| Crystal | Space group | Functional | Remark | Result |
|---|---|---|---|---|
| C2 Ta2 V1 | #166 | DFT (PBEsol) | - | volume of the conventional unit cell (hexagonal axes, 15 atoms) 175.1 Å³; volume per atom 11.68 Å³ |
| BaSrAu2Si4P6 | Pm | r2SCAN meta-GGA | - | unit cell volume 322.0 Å³; number of formula units Z 1 |
| Cr1 S2 Tl1 | #166 | DFT (PBEsol) | not the ground state | cell volume (hexagonal axes) 251.5 Å³; number of atoms in the cell 12 |
| AgRh4Ti5 | P4/mmm | DFT-LDA | - | unit cell volume 145.5 Å³; number of formula units Z 1 |
| Al2 O6 Ru1 V1 | #2 | r2SCAN+U | - | volume of the conventional unit cell (20 atoms) 209.2 Å³; volume per atom 10.46 Å³ |
| kochkarite (PbBi4Te7) | - | PBE+D3(BJ) | - | volume of the conventional unit cell 401.0 Å³; number of atoms in the cell 12 |
| Li3BaCd6 | P6/mmm | r2SCAN meta-GGA | - | unit cell volume 234.0 Å³; number of atoms in the cell 10 |
| Pb3 Sn2 Te6 Zn1 | #38 | HISS | - | unit cell volume (24 atoms) 777.3 Å³; volume per atom 32.39 Å³ |
| IrSbTe4 | P-1 | r2SCAN+rVV10 | - | cell volume V (Z = 2) 336.6 Å³; volume per atom 28.05 Å³ |
| B4 Lu1 Ru4 | #137 | DFT (PBE) | - | volume of the unit cell (Z = 2) 208.6 Å³ |
| Cu3 Ni1 O6 | #65 | r2SCAN meta-GGA | - | unit-cell volume (20 atoms) 194.4 Å³ |
| Tb2O2S | I4/mmm | DFT (PBEsol) | - | unit cell volume (Z = 2) 163.6 Å³ |
| CsRbFe2Te4 | Cm | r2SCAN+rVV10 | - | cell volume V 566.1 Å³; number of formula units Z 2 |
| Mn1 N4 V3 | #221 | r2SCAN meta-GGA | - | unit cell volume 71.92 Å³; number of atoms in the cell 8; volume per atom 8.990 Å³ |
| Ba2 Li6 Mg1 O6 | #148 | r2SCAN meta-GGA | - | unit cell volume (hexagonal axes, 45 atoms) 566.5 Å³; volume per atom 12.59 Å³ |
| A15 Cr3Ge | - | SevenNet-l3i5 (machine-learned potential) | - | unit cell volume 96.56 Å³; number of atoms in the cell 8 |